Within DFT (PBEsol), geikielite (MgTiO3) [R-3] is found to have a static relative permittivity of 18.8. Experimentally, MgTiO3 (R-3) has a static permittivity of 17 (ceramic, at 1 MHz). Within r2SCAN meta-GGA, Cs2OsO4 [I-42d] is found to have a static relative permittivity of 5.3. V4MoO13 [P1] was studied in r2SCAN meta-GGA, where its static relative permittivity equals 22.0. Within r2SCAN meta-GGA, MgSiO3 ilmenite is found to have a static relative permittivity of 9.2. In the lab, MgSiO3 (phase not stated) shows a static permittivity of 6 (ceramic, at 1 MHz). Within DFT (PBEsol), B3AsSb2 [I-4m2] (remark: doubtful) is found to have a static relative permittivity of 11.6. ThO(CO3) [Amm2] was studied in r2SCAN+rVV10, where its static relative permittivity equals 18.3. Within DFT (PBEsol), HfZrO4 [P-4m2] is found to have a static relative permittivity of 55.3. When Hf0.5Zr0.5O2 (alloy, Pca21) is measured, the static permittivity is 33.66 (at 100 kHz, 12 nm ALD ferroelectric film between TiN electrodes, annealed at 500 °C, from butterfly-shaped voltage sweep, capacitance-voltage). NaYF4 [P4/mmm] was studied in r2SCAN meta-GGA, where its static relative permittivity equals 7.4. Within HSE06 hybrid DFT, BiTaO4 [Pnna] is found to have a static relative permittivity of 49.3. Measurements on BiTaO4 (phase not stated) find a static permittivity of 43.5 (ceramic, at microwave frequency). Within DFT (PBEsol), rock-salt MgS [Fm-3m] is found to have a static relative permittivity of 14.5. In the lab, it shows a static permittivity of 11 (rock salt). MgO [Fm-3m] (+3% uniaxial strain along [111]) was studied in DFT (PBEsol), where its static relative permittivity equals 10.8. Experimentally, unstrained MgO (Fm-3m) has a static permittivity of 9.6 (298 K). hexagonal BaI2 was studied in PBE+D3(BJ), where its static relative permittivity equals 12.6. Within DFT (PBEsol), PbSbAsO6 [P312] is found to have a static relative permittivity of 17.4. Within r2SCAN+rVV10, K2TeI2Cl4 [C2/m] is found to have a static relative permittivity of 7.5. ZrTi3O8 [P2/m] (-3% biaxial strain in the (010) plane, other dimensions held) was studied in r2SCAN meta-GGA, where its static relative permittivity equals 153.8. Li2PdH4 [I4/mmm] (+3% biaxial strain in the (001) plane) was studied in DFT (PBE), where its static relative permittivity equals 10.8.